Computed values

At the r²SCAN level, trigonal FeNi2Co9N3 (space group P-3m1, no. 164) shows a volume of the unit cell (15 atoms) of 152.8 Å³ and a volume per atom of 10.19 Å³.
According to GGA-PBEsol, tetragonal Ba2ZrPbO6 (space group P4/mmm, no. 123) has a volume of the unit cell (10 atoms) of 151.9 Å³.
According to r²SCAN, Si (space group Pm-3m) has a volume of the unit cell (1 atom) of 16.12 Å³.
According to SevenNet-0 (machine-learned potential), tetragonal TaTiRu2 (space group P4/mmm, no. 123) has a volume of the unit cell of 61.55 Å³ and a number of formula units Z of 1.
At the r²SCAN level, tetragonal magnesium orthoarsenate (space group I-4, no. 82) shows a volume of the unit cell (78 atoms) of 871.3 Å³.
According to r²SCAN, CuSe2 (space group Pa-3) has a volume of the unit cell (Z = 4) of 230.6 Å³ and a volume per atom of 19.22 Å³.
At the GGA-PBE level, orthorhombic cadmium selenate (space group Pmn2_1, no. 31) shows a volume of the unit cell of 173.9 Å³, a number of atoms in the cell of 12 and a volume per atom of 14.49 Å³.
At the MACE-MPA-0 (machine-learned potential) level, rhombohedral SnSi6C4Ge3 (space group R3m, no. 160) shows a volume of the unit cell (hexagonal axes, 42 atoms) of 619.4 Å³.
According to GGA-PBEsol, Fe2B2O5 (space group P-1) has a volume of the unit cell of 170.1 Å³ and a number of atoms in the cell of 18.
According to HSE, orthorhombic Ga3AlN4 (space group Pmn2_1, no. 31) has a volume of the unit cell (16 atoms) of 203.4 Å³.
At the GGA-PBEsol level, Hf4MoTa5Si6 (space group P3) shows a volume of the unit cell (16 atoms) of 263.5 Å³.
According to r²SCAN, trigonal CaPb2Te3 (space group P-3m1, no. 164) has a volume of the unit cell of 206.0 Å³ and a number of atoms in the cell of 6.
At the r²SCAN level, orthorhombic PbSnO4 (space group Cmmm, no. 65) shows a volume of the unit cell of 156.7 Å³ and a number of atoms in the cell of 12.
According to SCAN+rVV10, trigonal ZrSn2S3Se3 (space group P3m1, no. 156) has a volume of the unit cell (9 atoms) of 221.1 Å³.
According to MACE-MPA-0 (machine-learned potential), hexagonal Y3NiPd2Al3 (space group P-6, no. 174) has a volume of the unit cell of 178.3 Å³ and a number of atoms in the cell of 9.
At the PET-OMat-S (machine-learned potential) level, Ba2RuFeO6 (space group I4/mmm) shows a volume of the unit cell (20 atoms) of 265.2 Å³ and a volume per atom of 13.26 Å³.
At the MACE-MPA-0 (machine-learned potential) level, ZrAuGa (space group F-43m) shows a volume of the unit cell (12 atoms) of 251.6 Å³.
At the HSE level, tetragonal Ta4NiPt (space group I422, no. 97) shows a volume of the unit cell of 198.0 Å³ and a number of formula units Z of 2.
At the r²SCAN level, hexagonal NiSn (space group P6_3/mmc, no. 194) shows a volume of the unit cell of 68.00 Å³ and a number of atoms in the cell of 4.
At the r²SCAN level, NaPtAs (space group P21/c) shows a volume of the unit cell of 249.4 Å³ and a number of atoms in the cell of 12.
At the r2SCAN+rVV10 level, rhombohedral MgNi7C32O32 (space group R3, no. 146) shows a volume of the unit cell (hexagonal axes, 216 atoms) of 3419 Å³.
According to r²SCAN, Ti9C6Bi2 (space group P-31m) has a volume of the unit cell of 240.4 Å³, a number of atoms in the cell of 17 and a volume per atom of 14.14 Å³.
According to r²SCAN, tetragonal LaRu2As2 (space group I4/mmm, no. 139) has a volume of the unit cell of 191.3 Å³, a number of formula units Z of 2 and a volume per atom of 19.13 Å³.
At the r2SCAN+rVV10 level, monoclinic BaP3 (space group P2_1/c, no. 14) shows a volume of the unit cell of 399.4 Å³ and a number of formula units Z of 4.
According to r²SCAN, rhombohedral NaVO2 (space group R-3m, no. 166) has a volume of the unit cell (hexagonal axes, Z = 3) of 123.7 Å³.
According to optB88-vdW, monoclinic InCdAs2 (space group P2/m, no. 10) has a volume of the unit cell of 102.4 Å³ and a number of formula units Z of 1.
At the r2SCAN+D3(BJ)-ATM level, hexagonal ScAuSn (space group P6_3mc, no. 186) shows a volume of the unit cell (Z = 2) of 127.2 Å³.
At the r2SCAN0 level, marcasite-type OsAs2 shows a volume of the unit cell (6 atoms) of 99.78 Å³ and a volume per atom of 16.63 Å³.
According to HSE, rhombohedral W4Cr9 (space group R-3m, no. 166) has a volume of the unit cell (hexagonal axes) of 494.7 Å³ and a number of formula units Z of 3.
At the r²SCAN level, Hg3SeTe2 (space group I-4m2) shows a volume of the unit cell of 402.6 Å³ and a number of atoms in the cell of 12.
At the r²SCAN level, orthorhombic ScGaN2 (space group Pmn2_1, no. 31) shows a volume of the unit cell of 102.8 Å³ and a number of formula units Z of 2.
According to PET-MAD-S 1.6 (machine-learned potential), PbSi2N4 (space group Pm) has a volume of the unit cell of 172.8 Å³ and a number of atoms in the cell of 14.